formula; symmetry; system; functional; result
tetragonal Sr3AsClBr2; P4/mmm, tetragonal; -; LDA; "G_H 22.47 GPa; VRH Young's modulus 56.51 GPa; elastic constant C11 98.63 GPa; elastic constant C12 10.40 GPa; elastic constant C13 9.19 GPa"
hexagonal CaCuAu; P-6m2, hexagonal; -; r2SCAN; "mean atoms-in-molecules (AIM) charge on Ca 1.43 e; mean atoms-in-molecules (AIM) charge on Cu -0.29 e; mean atoms-in-molecules (AIM) charge on Au -1.14 e"
rhombohedral Zr3Pd4; R-3, rhombohedral; -; r2SCAN; "elastic stiffness C11 194 GPa; elastic stiffness C12 141 GPa; elastic stiffness C13 126 GPa; elastic stiffness C33 230 GPa; elastic stiffness C44 32.0 GPa; elastic stiffness C14 -1.9 GPa"
tetragonal HfAu4; I4/m, tetragonal; -; r2SCAN; minimum optical phonon frequency ω_min at the Γ point (imaginary modes negative) 71.36 cm⁻¹
orthorhombic Sr3Sn4; Immm, orthorhombic; 119Sn Mössbauer parameters; r2SCAN; average isomer shift relative to CaSnO3 or SnO2 2.09 mm/s
HoPt4; Cmmm; (111) surface; r2SCAN; WF 4.31 eV
K3TlCl6; P21/c; -; r2SCAN+rVV10; "number of 3p electrons per potassium atom in filled states 6.0; band center ε_3p − E_VBM of occupied K states -10.93 eV; number of 6s electrons per thallium atom in filled states 1.0; band center ε_6s − E_VBM of occupied Tl states -5.25 eV; number of 6p electrons per thallium atom in filled states 1.3; number of 3p electrons per chlorine atom in filled states 5.6"
monoclinic disodium carbonate; -; -; r2SCAN; "DOS effective mass m_d* of the conduction band 0.62 mₑ; effective density of states for electrons at T = 300 K 1.2e+19 per cm³; splitting between the lowest and second-lowest conduction bands 1.18 eV; hole effective mass 3.5 mₑ; m*_DOS,h 5.2 mₑ; VB effective density of states at 300 K 3e+20 per cm³"
MoO3; P4/nmm; -; HSE06 + spin-orbit coupling; "intrinsic thermopower at 600 K with a scattering rate proportional to the density of states -717 μV K⁻¹; intrinsic thermopower at 900 K with a scattering rate proportional to the density of states -499 μV K⁻¹"
silicon/Ge0.34375Si0.65625 interface, strained to Si0.71875Ge0.28125 (001); -; -; HSE06 + spin-orbit coupling; "band offset CBM(Si0.65625Ge0.34375) − CBM(Si) 0.291 eV; band offset VBM(Si) − VBM(Si0.65625Ge0.34375) -0.220 eV; calculated band gap E_g of Si 0.940 eV; calculated band gap E_g of Ge0.34375Si0.65625 1.011 eV"
C24H8; Cmc21; -; r2SCAN+rVV10; "m*_h,∥c 2.3 mₑ; effective mass of holes in the a direction 6.7 mₑ; hole effective mass along b 6.8 mₑ"
tetragonal CuAl2Ru2; P4/m, tetragonal; (1+1) SL; r2SCAN; "mass per unit volume 8.068 g/cm^3; average nearest-neighbor distance 2.536 Å; lattice parameter a 6.562 Å; lattice constant c 3.055 Å; mean Al–neighbor distance (12 nearest neighbors) 2.691 Å; mean Ru–neighbor distance (12 nearest neighbors) 2.693 Å"